Calculated properties

SiWO4 (Cmmm, #65)
functional: DFT (PBEsol)
unit cell volume (Z = 2): 112.1 Å³

Fr2CuF6 (I4/mmm)
functional: r2SCAN meta-GGA
unit cell volume: 380.5 Å³
number of atoms in the cell: 18

Th4CaN4 (P2/m, #10)
functional: r2SCAN meta-GGA
unit cell volume: 690.5 Å³
number of atoms in the cell: 36
volume per atom: 19.18 Å³

Eu2Zn2SiGe (P-6m2)
functional: r2SCAN meta-GGA
unit cell volume: 133.4 Å³
number of formula units Z: 1

Ba2YB18 (P4/mmm)
functional: r2SCAN meta-GGA
unit cell volume (Z = 1): 222.8 Å³

InGaS2 (R3m, #160)
functional: MACE-MPA-0 (machine-learned potential)
unit cell volume (hexagonal axes): 271.7 Å³
number of formula units Z: 3
volume per atom: 22.64 Å³

IrLaRbO6 (F-43m, #216)
functional: DFT (PBE)
unit cell volume (Z = 4): 626.8 Å³
volume per atom: 17.41 Å³

K2Cd(N3)4 (I-4)
functional: r2SCAN meta-GGA
unit cell volume: 530.7 Å³
number of atoms in the cell: 30

Bi6TeO12 (P-1, #2)
functional: r2SCAN meta-GGA
unit cell volume (19 atoms): 305.7 Å³

GeSc2SeTe3 (Imm2)
functional: DFT (PBEsol)
unit cell volume (14 atoms): 372.3 Å³

ordered BeZn1.5Cd0.5Se0.5S1.5Te (P1, #1)
functional: r2SCAN meta-GGA
unit cell volume (12 atoms): 261.7 Å³

cubic Mg2Ge
functional: r2SCAN meta-GGA
unit cell volume (12 atoms): 258.1 Å³